Simulation summary

[r2SCAN meta-GGA] GaSb, Be migration by the interstitial mechanism, zinc-blende, charge +2 (remark: r2SCAN's barrier changed by +0.40 eV from the smaller supercell to the larger, so it may not be converged in the cell's size): three-dimensional diffusion barrier = 0.36 eV
[r2SCAN+rVV10] KScSn2Cl8 (P-1): atomic volume = 27 Å3/atom
[r2SCAN with spin–orbit coupling] B2 ZrRu (Pm-3m) (remark: The undoped crystal's own electrons and holes change the coefficient by 10 μV/K or more up to 10²¹ per cm³ at 300 K, up to 10²¹ at 600 K and up to 10²¹ at 900 K, and the second set's often at heavier doping and lower temperature too. Those values hang on the overlap, and on giving electrons and holes the same relaxation time. HSE06 gives these bands no gap): intrinsic Seebeck coefficient at 300 K with DOS scattering = 4 uV/K, intrinsic Seebeck coefficient at 600 K with DOS scattering = 10 uV/K, intrinsic Seebeck coefficient at 900 K with DOS scattering = 17 uV/K
[r2SCAN with spin–orbit coupling] SrAs (P-62m), positive charge carriers (holes) (remark: The undoped crystal's own electrons and holes change the coefficient by 10 μV/K or more up to 10¹⁸ per cm³ at 300 K, up to 10¹⁹ at 600 K and up to 10²⁰ at 900 K, and the second set's often at heavier doping and lower temperature too. Those values, of which some even have their sign reversed, hang on the gap, and on giving electrons and holes the same relaxation time. r2SCAN usually makes a gap too narrow. HSE06 gives these bands a gap of 0.55 eV): peak thermoelectric power factor per relaxation time at 300 K = 4.1 ×10¹⁰ W/(m K² s), peak thermoelectric power factor per relaxation time at 600 K = 13 ×10¹⁰ W/(m K² s), peak thermoelectric power factor per relaxation time at 900 K = 22 ×10¹⁰ W/(m K² s)
[r2SCAN+rVV10 shifted to the HSE06 gap] K2CuAuBr6 (I4/mmm): n_∞ = 3.67, optical dielectric constant = 13.4, birefringence Δn at long wavelengths = 2.058, birefringence value (Δn) at λ = 589 nm = 1.845, photon energy hν at the 1 per micron onset of direct absorption = 0.69 eV
[HSE06 hybrid DFT] Pb3O(OH)2I2 (C2/m): calculated bandgap energy = 3.2 eV
[r2SCAN+rVV10] trigonal Ag2BaS2(0001) with a D019 Ti3Al(0001) overlayer: shortest distance across the interface = 2.44 Å, interface dipole = 0.73 eV
[r2SCAN with HSE06 band edges] La2YRhO6 (P21/c), O vacancy, site 4e at 0.15 0.04 0.26 (remark: further charges may be stable): charge-state transition level (2+/1+) referenced to the VBM = 0.68 eV, charge-state transition level (2+/1+) under the CBM = 2.95 eV, charge-state transition level (1+/0) referenced to the VBM = 1.29 eV, charge-state transition level (1+/0) under the CBM = 2.34 eV
[r2SCAN meta-GGA] IrP4 (P21/c): partial DOS of Ir 5d states at E_F per eV and Ir atom = 0.18, partial DOS of P 3p states at E_F per eV and P atom = 0.083
[DFT (PBEsol)] Ba2PtNiSb2 (P-6m2): atomic volume = 28 Å3/atom
[r2SCAN+U] NiGa2CrO6 (C2/c): occupation n_3d per Ni atom = 8.2, centre of gravity of the occupied Ni 3d states with respect to the Fermi energy = -2.68 eV, occupation n_4s per Ga atom = 0.5, centre of gravity of the occupied Ga 4s states with respect to the Fermi energy = -6.54 eV, occupation n_4p per Ga atom = 0.7, centre of gravity of the occupied Ga 4p states with respect to the Fermi energy = -4.47 eV
[MACE-MPA-0 (machine-learned potential)] LiScIrSb (F-43m): min. optical phonon freq. at Γ (imag. as negative) = 137.1 1/cm
[r2SCAN meta-GGA] Nb5Ni4As4 (I4/m): worst-axis ρ_0λ = 25.8 ×10⁻¹⁶ Ω m²
[r2SCAN meta-GGA] Hf27P16 (Immm): enthalpy of formation = -1.2 eV per atom
[r2SCAN with HSE06 band edges] NaCuTiS3 (Pnma), copper monovacancy, growth conditions giving the lowest defect formation energy (remark: further charges may be stable): ΔE_f(q = 0) with the Fermi energy at the VBM = 0.21 eV, ΔE_f(q = -1) with the Fermi energy at the VBM = 0.55 eV
[r2SCAN+rVV10] LaAcTh2As4 (P2/m): ε′(633 nm) = 9.1, imaginary part of the dielectric function at 633 nm = 3.7